First-principles data

Formula  Symmetry  Method  Remark  Result
Pb2ZrSnO6  No. 160  DFT-PBE  -  unit-cell volume (hexagonal axes) 439.4 Å³; number of formula units Z 3; volume per atom 14.65 Å³
Y3MnC3  No. 63  DFT (r2SCAN)  -  unit-cell volume (28 atoms) 446.9 Å³; volume per atom 15.96 Å³
CdMnZnSe3  No. 44  PET-OMat-S (machine-learned potential)  not the ground state  unit-cell volume (12 atoms) 315.5 Å³
NbMoSi4  Cmmm  DFT (r2SCAN)  -  unit-cell volume (12 atoms) 167.8 Å³
Y3Pd2  No. 127  MEAM (force field)  -  unit-cell volume 233.0 Å³; number of atoms in the cell 10
MgPtCuTl  F-43m  PET-OMAD-S (machine-learned potential)  -  unit-cell volume (16 atoms) 265.7 Å³; volume per atom 16.60 Å³
YRhC2  C2  hybrid DFT (HSE06)  -  unit-cell volume 105.6 Å³; number of formula units Z 2
CsIr2Al9  P6/mmm  DFT (r2SCAN)  -  unit-cell volume (Z = 1) 237.5 Å³
Al3PAsSb  No. 156  DFT (r2SCAN)  -  unit-cell volume (6 atoms) 144.7 Å³
Ag8P  No. 139  DFT (r2SCAN)  -  unit-cell volume (18 atoms) 308.0 Å³
Al4P2AsSb  No. 6  PET-OMAD-S (machine-learned potential)  -  unit-cell volume 184.2 Å³; number of atoms in the cell 8
ZrTa2C  No. 65  DFT (r2SCAN)  -  unit-cell volume 130.1 Å³; number of atoms in the cell 8